hybrid DFT (HSE06) run on wurtzite-derived beryllium silicon nitride finished: calculated band gap = 6.50 eV
DFT (r2SCAN) run on AgZn3 (R-3m) finished: density = 8.39 g/cm³, energy above competing phases = 54 meV/atom, cohesive energy = 1.81 eV/atom, states at Fermi level = 0.26 per eV per atom